[r2SCAN+rVV10 shifted to the HSE06 gap] C7H7LiO4 (P21/c): direct absorption onset at α = 1 μm⁻¹ = 4.31 eV, calculated energy difference ΔE (absorption onset minus band gap) = 0.04 eV, direct absorption onset at α = 10 μm⁻¹ = 4.40 eV, α_dir(589 nm) = 0.00 per μm, ideal PCE at 0.5 μm absorber thickness (direct transitions only) = 0.0 %
[r2SCAN shifted to the HSE06 gap] triclinic CaGe2O5: direct absorption onset at α = 1 μm⁻¹ = 5.07 eV, calculated energy difference ΔE (absorption onset minus band gap) = 0.45 eV, direct absorption onset at α = 10 μm⁻¹ = 5.97 eV, α_dir(589 nm) = 0.00 per μm, ideal PCE at 0.5 μm absorber thickness (direct transitions only) = 0.0 %
[r2SCAN shifted to the HSE06 gap] K2CdAu4S4 (Ibam): direct absorption onset at α = 1 μm⁻¹ = 3.44 eV, calculated energy difference ΔE (absorption onset minus band gap) = 0.60 eV, direct absorption onset at α = 10 μm⁻¹ = 3.67 eV, α_dir(589 nm) = 0.00 per μm, ideal PCE at 0.5 μm absorber thickness (direct transitions only) = 1.5 %
[r2SCAN shifted to the HSE06 gap] CsNa3PbO4 (P-1): direct absorption onset at α = 1 μm⁻¹ = 3.05 eV, calculated energy difference ΔE (absorption onset minus band gap) = 0.02 eV, direct absorption onset at α = 10 μm⁻¹ = 3.44 eV, α_dir(589 nm) = 0.00 per μm, ideal PCE at 0.5 μm absorber thickness (direct transitions only) = 4.0 %
[r2SCAN+rVV10 shifted to the HSE06 gap] C9H11NO3S (P21/m): direct absorption onset at α = 1 μm⁻¹ = 3.86 eV, calculated energy difference ΔE (absorption onset minus band gap) = 0.03 eV, direct absorption onset at α = 10 μm⁻¹ = 3.95 eV, α_dir(589 nm) = 0.00 per μm, ideal PCE at 0.5 μm absorber thickness (direct transitions only) = 0.1 %
[r2SCAN shifted to the HSE06 gap] K3Li(SeO3)2 (P-3m1): direct absorption onset at α = 1 μm⁻¹ = 5.67 eV, calculated energy difference ΔE (absorption onset minus band gap) = 0.17 eV, direct absorption onset at α = 10 μm⁻¹ = 5.77 eV, α_dir(589 nm) = 0.00 per μm, ideal PCE at 0.5 μm absorber thickness (direct transitions only) = 0.0 %
[r2SCAN shifted to the HSE06 gap] Rb5ErMo4O16 (P2/c) (remark: 4f levels left out): direct absorption onset at α = 1 μm⁻¹ = 5.68 eV, calculated energy difference ΔE (absorption onset minus band gap) = 0.08 eV, direct absorption onset at α = 10 μm⁻¹ = 5.93 eV, α_dir(589 nm) = 0.00 per μm, ideal PCE at 0.5 μm absorber thickness (direct transitions only) = 0.0 %
[r2SCAN+U shifted to the HSE06 gap] RaV2(P2O7)2 (P-1): direct absorption onset at α = 1 μm⁻¹ = 3.30 eV, calculated energy difference ΔE (absorption onset minus band gap) = 0.09 eV, direct absorption onset at α = 10 μm⁻¹ = 5.42 eV, α_dir(589 nm) = 0.00 per μm, ideal PCE at 0.5 μm absorber thickness (direct transitions only) = 1.7 %
[r2SCAN+rVV10 shifted to the HSE06 gap] CsGaAl2Cl8 (R-3): direct absorption onset at α = 1 μm⁻¹ = 5.45 eV, calculated energy difference ΔE (absorption onset minus band gap) = 0.03 eV, direct absorption onset at α = 10 μm⁻¹ = 5.74 eV, α_dir(589 nm) = 0.00 per μm, ideal PCE at 0.5 μm absorber thickness (direct transitions only) = 0.0 %
[r2SCAN shifted to the HSE06 gap] Li2CuHgCl6 (P1): direct absorption onset at α = 1 μm⁻¹ = 2.79 eV, calculated energy difference ΔE (absorption onset minus band gap) = 0.05 eV, direct absorption onset at α = 10 μm⁻¹ = 3.86 eV, α_dir(589 nm) = 0.00 per μm, ideal PCE at 0.5 μm absorber thickness (direct transitions only) = 5.0 %
[r2SCAN shifted to the HSE06 gap] brannerite-type MgV2O6: direct absorption onset at α = 1 μm⁻¹ = 4.17 eV, calculated energy difference ΔE (absorption onset minus band gap) = 0.02 eV, direct absorption onset at α = 10 μm⁻¹ = 4.38 eV, α_dir(589 nm) = 0.00 per μm, ideal PCE at 0.5 μm absorber thickness (direct transitions only) = 0.0 %
[r2SCAN shifted to the HSE06 gap] Na3Ho2BiO6 (C2/m) (remark: 4f levels left out): direct absorption onset at α = 1 μm⁻¹ = 4.46 eV, calculated energy difference ΔE (absorption onset minus band gap) = 0.05 eV, direct absorption onset at α = 10 μm⁻¹ = 4.48 eV, α_dir(589 nm) = 0.00 per μm, ideal PCE at 0.5 μm absorber thickness (direct transitions only) = 0.0 %
[r2SCAN shifted to the HSE06 gap] Li3Sr2TaN4 (Pnnm): direct absorption onset at α = 1 μm⁻¹ = 3.22 eV, calculated energy difference ΔE (absorption onset minus band gap) = 0.06 eV, direct absorption onset at α = 10 μm⁻¹ = 3.87 eV, α_dir(589 nm) = 0.00 per μm, ideal PCE at 0.5 μm absorber thickness (direct transitions only) = 2.6 %
[r2SCAN+rVV10 shifted to the HSE06 gap] BP2H5 (P1): direct absorption onset at α = 1 μm⁻¹ = 4.24 eV, calculated energy difference ΔE (absorption onset minus band gap) = 0.19 eV, direct absorption onset at α = 10 μm⁻¹ = 4.43 eV, α_dir(589 nm) = 0.00 per μm, ideal PCE at 0.5 μm absorber thickness (direct transitions only) = 0.0 %
[r2SCAN shifted to the HSE06 gap] TlCdAlF6 (Imma): direct absorption onset at α = 1 μm⁻¹ = 6.22 eV, calculated energy difference ΔE (absorption onset minus band gap) = 0.20 eV, direct absorption onset at α = 10 μm⁻¹ = 6.32 eV, α_dir(589 nm) = 0.00 per μm, ideal PCE at 0.5 μm absorber thickness (direct transitions only) = 0.0 %
[r2SCAN shifted to the HSE06 gap] henmilite Ca2Cu[B(OH)4]2(OH)4 (P-1): direct absorption onset at α = 1 μm⁻¹ = 5.53 eV, calculated energy difference ΔE (absorption onset minus band gap) = 1.40 eV, direct absorption onset at α = 10 μm⁻¹ = 6.18 eV, α_dir(589 nm) = 0.00 per μm, ideal PCE at 0.5 μm absorber thickness (direct transitions only) = 0.0 %